First-principles data

When a Se-on-S antisite in Cu2ZnSnSe3S (space group P1, No. 1) (in the growth regime where the defect forms most readily) is calculated with r2SCAN with HSE06 band edges, the midgap formation energy is -0.09 eV. We ran r2SCAN meta-GGA on the (11-20) surface of Ca3Y3Ni4Al6O24 (space group R-3c, No. 167) and found that its surface energy per unit area is 1.54 J/m2. When BaZnGeSe4 (space group Ama2, No. 40) (300 K) is calculated with r2SCAN+rVV10, the cutoff frequency for 50% of the phonon heat transport in 100 nm grains is 38 cm-1 and the cutoff frequency for 90% of the phonon heat transport in 100 nm grains is 108 cm-1. We ran r2SCAN meta-GGA on La3Ni6Zn2 (space group Im-3m) and found that its CIE L* is 82, its redness (a*) is 1, its b* value is 4 and its chroma in the CIE L*a*b* colour space is 4. We ran rSCAN on TiFePtNi (space group P4mm, No. 99) and found that its density of states within about 0.2 eV of the Fermi energy is 0.760 states/eV per atom, its average Fermi velocity is 3.278 10⁵ m/s, its spin polarisation near the Fermi level is -65.71 % and its largest local spin magnetic moment μ_spin is 2.979 Bohr magnetons. When Zr incorporated on the vanadium sublattice (next to 3 F and 3 O) in V4O3F5 (space group Imm2, No. 44) (1/12 substitution) is calculated with HSE06 hybrid DFT, the ΔE_sub is -1.71 eV. When BiNiSe (space group P2_13, No. 198) is calculated with r2SCAN meta-GGA, the calculated electronic band gap E_g with SOC included is 0.00 eV. We ran r2SCAN+rVV10 on Ba4PdI4 (space group C2/m, No. 12) and found that its energy of cohesion is 3.64 eV/atom and its theoretical density is 4.79 g/cm3. When Ni2GaSbO6 (space group R3) is calculated with r2SCAN+U, the maximum phonon frequency is 716 cm-1, the average phonon frequency is 377 cm-1, the Θ_D from the first moment of the phonon DOS is 724 K, the largest phonon band gap is 24 cm-1, the zero-point energy is 70.2 meV per atom and the c_v at 298 K is 0.462 kJ/(kg K). When the 193Ir Mössbauer spectrum of TiV2Ir9 (space group P4/mmm, No. 123) is calculated with r2SCAN meta-GGA, the mean isomer shift δ with respect to metallic iridium is 0.71 mm/s. When the O vacancy in Cu2HgO4 (space group I4_1/a, No. 88) is calculated with r2SCAN with HSE06 band edges (remark: further charges may be stable), the double donor level (2+/+) above E_v is 0.51 eV, the double donor level (2+/+) below E_c is 1.09 eV, the donor level (+/0) above E_v is 1.45 eV and the donor level (+/0) below E_c is 0.16 eV. When HfNbW2N4 (space group P3m1, No. 156) is calculated with SevenNet-l3i5 (machine-learned potential), the cell volume per atom is 10.9 Å3/atom. When interstitial O in MgSO4·H2O (space group C2/c) is calculated with r2SCAN with HSE06 band edges, the zero-phonon transition energy for electron capture by the q = 0 defect is 3.98 eV and the reorganisation energy λ for electron capture by a centre of charge 0 is 4.52 eV. When M-type LuTaO4 (space group C2/c) (at 600 K) is calculated with r2SCAN meta-GGA, the phonon thermal conductivity is 3.1 W/mK, the lattice thermal conductivity without isotope scattering is 3.1 W/mK, the κ_ph with boundary scattering for 100 nm grains is 2.7 W/mK, the lattice contribution to the thermal diffusivity is 0.97 mm²/s, the isochoric heat capacity per unit volume is 3.23 MJ/(m³ K) and the anharmonic linewidth/frequency (heat-capacity-weighted, %) is 4.9. When BaMnF6 (space group R-3m, No. 166) is calculated with r2SCAN+U, the theoretical density is 4.61 g/cm3 and the E_compound − E_competing phases is -200 meV per atom. In experiments on it, the density is 4.58 g/cm³ (BaGeF6 type, X-ray density). We ran r2SCAN meta-GGA on Sr3Ga5 (space group Cmcm, No. 63) and found that its CIE L* is 79, its redness (a*) is 0.00, its b* value is -6 and its chroma in the CIE L*a*b* colour space is 6.